formula, symmetry, system, method, remark, work function [eV]
tetragonal Sc4Zn(103), I4/mmm, -, DFT-r2SCAN, -, 3.6
TaFeP, Pnma, "(100) surface, ending in Ta over Ta", DFT-r2SCAN, -, 4.2
HfZrCoAs, -, "slab cut parallel to the (100) plane, film thickness ~10 Å, plane indexed on the ordered lattice, P replacing the outermost As atoms", DFT-r2SCAN, -, 4.1
cubic ScNi(111), Pm-3m, spin-unpolarized, r2SCAN+rVV10, -, 3.4
orthorhombic TiTaAl2(011), Pmmn, -, DFT-r2SCAN, -, 3.6
LiCu2Si, Fm-3m, "(100) surface, ending in 2 Cu over LiSi", DFT-r2SCAN, -, 4.3
ZrTi2Se6, -, "neutral selenium vacancy (V_Se) (next to 1 Ti and 2 Zr) in a sheet, supercell of 27 atoms", AM05, -, 5.0
MgPt5Ge, P4/mmm, "(100) surface, ending in MgPt2 over Pt3Ge", DFT-r2SCAN, -, 4.5
orthorhombic Ag2O3(110), Fdd2, film 4.0 angstroms in thickness, DFT (LDA), -, 6.6
4H-BaRhO3(10-11), P63/mmc, "top layer O (out of BaO3), then Ba", DFT-r2SCAN, -, 4.2
tetragonal Mn4Rh2IrGa(116), I-4m2, -, DFT-r2SCAN, -, 4.5
cubic PdCuZnAl(110), F-43m, film 8.4 angstroms in thickness, BEEF-vdW, "doubtful: the k-mesh, or the interpolation on it, may be too coarse", 4.9